Calculated properties

| formula | symmetry | theory | spin contribution to the Eu magnetic moment [μ_B] |
|---|---|---|---|
| EuIn2As2 | P63/mmc | r2SCAN0 | 6.95 |